formula & symmetry & system & method & result \\
\hline
AlO$_{6}$Sb$_{2}$ & P4$_{2}$/mnm, no. 136 & - & DFT (r2SCAN) & lowest principal plasma energy 2.71 eV; plasma frequency anisotropy ω$_{p}$,mid/ω$_{p}$,max along the principal axes 0.96; solar absorptivity of a planar surface 73 %; daylight transmittance at a film thickness of 10 nm 97 %; plasmonic FOM (−Re ε/Im ε) at 633 nm 0.00; spectral reflectance at 633 nm 2 % \\
As$_{2}$BaPd$_{2}$ & I4/mmm, no. 139 & - & DFT (r2SCAN) & wavenumber shift per unit pressure of the highest-lying mode 5.2 cm-1/GPa; −d ln ω$_{max}$/d ln V 2.23; min. Grüneisen γ (modes ≥ 50 cm-1) 1.3; bulk modulus (K) 82 GPa \\
Cu$_{4}$InP$_{10}$ & R3m, no. 160 & - & DFT (r2SCAN) & CIELAB lightness L* 66; a* value 0.00; b* coordinate in CIELAB colour space -3; metric chroma C*$_{ab}$ 3 \\
K3Ag2Cl7 & I4/mmm & - & r2SCAN+rVV10 & VLT (10 nm film) 92 %; width of the photon-energy range with hyperbolic dispersion 0.42 eV; ⟨ε$_{2}$^inter⟩ (800–2500 nm) 6.3 \\
Mg$_{5}$Pd$_{2}$Sr & Immm, no. 71 & - & DFT (r2SCAN) & R(450 nm) 69 %; R(550 nm) 79 %; R(633 nm) 81 %; R(650 nm) 82 % \\
LaLuO3 & Pnma & - & DFT (r2SCAN) & energy above hull (E$_{hull}$) 0.0 meV atom⁻¹; cohesive energy per atom 7.14 eV/atom; crystal density 8.21 g/cc \\
ZnMnCr2F8 & C2/m & at 300 K & r2SCAN+U & single-grain lattice thermal conductivity κ$_{l}$ (a axis, 100 nm grain) 3.2 W m-1 K-1; single-grain lattice thermal conductivity κ$_{l}$ (b axis, 100 nm grain) 3.9 W m-1 K-1; lattice thermal conductivity along the c axis within a single 100 nm grain 3.7 W m-1 K-1 \\
Ga$_{3}$O$_{7}$V & R3m, no. 160 & temperature: 300 & hybrid DFT (HSE06) & lattice thermal conductivity along the most conductive direction at room temperature from the Boltzmann transport equation with HSE06 5.11 W m-1 K-1; Tr(κ$_{L}$)/3 of the isotope-pure crystal at room temperature from the phonon Boltzmann equation with HSE06 4.96 W m-1 K-1; 4ph share of the total scattering rate of heat-carrying phonons at room temperature (HSE06 phonon BTE) 29.0 %; Λ at κ$_{cum}$/κ$_{L}$ = 0.5 (HSE06 phonon BTE, 300 K) 27.4 nm; κ$_{L}$ along a at room temperature (HSE06, BTE) 5.11 W m-1 K-1; κ$_{L}$ along b at room temperature (BTE, HSE06) 5.11 W m-1 K-1 \\
ferrous pyrophosphate & P$\bar{1}$, no. 2 & - & r2SCAN+U & calculated minimum direct band gap 3.54 eV \\
AgLa$_{5}$S$_{8}$ & I$\bar{4}$, no. 82 & - & B1WC & calculated E$_{g}$^dir 2.868 eV \\
PbS$_{3}$SeSn$_{3}$ & Amm2, no. 38 & - & DFT (PBEsol) & average volume per atom 25 Å³/atom \\
C$_{10}$H$_{4}$N$_{2}$S$_{2}$ & P$\bar{1}$, no. 2 & - & r2SCAN+D3(BJ) & largest H–ligand distance in the first coordination shell 1.082 Å \\